WVSe4 [P-6m2]
functional: LDA
total spin moment per formula unit: 0.62 μB